Simulation summary

| crystal | symmetry | theory | result | experimental value |
|---|---|---|---|---|
| O4TiZr | P2_1/c, #14 | r2SCAN shifted to the HSE06 gap | long-wavelength index of refraction 2.25; high-frequency dielectric constant ε∞ 5.07; index of refraction n for 589 nm light 2.33; birefringence in the long-wavelength limit 0.138; birefringence Δn at 589 nm 0.145; Vd 21 | O4TiZr (Pbcn): refractive index = 2.2 (film, at 500 nm) |
| Ca2Cr3O8 | P-1, #2 | r2SCAN+U shifted to the HSE06 gap | long-wavelength index of refraction 2.27; high-frequency dielectric constant ε∞ 5.16; index of refraction n for 589 nm light 2.66; birefringence in the long-wavelength limit 0.423; birefringence Δn at 589 nm 1.000; photon energy at which the direct absorption coefficient reaches 1 μm⁻¹ 2.12 eV | - |
| AgO6TeTi | C2/c, #15 | r2SCAN shifted to the HSE06 gap | long-wavelength index of refraction 2.39; high-frequency dielectric constant ε∞ 5.73; index of refraction n for 589 nm light 3.19; birefringence in the long-wavelength limit 0.292; birefringence Δn at 589 nm 1.356; photon energy at which the direct absorption coefficient reaches 1 μm⁻¹ 2.04 eV | - |
| Br8Cd2CsMn | P-1, #2 | r2SCAN+U+rVV10 shifted to the HSE06 gap | long-wavelength index of refraction 2.23; high-frequency dielectric constant ε∞ 4.97; index of refraction n for 589 nm light 1.65; birefringence in the long-wavelength limit 0.553; birefringence Δn at 589 nm 0.805; photon energy at which the direct absorption coefficient reaches 1 μm⁻¹ 0.99 eV | - |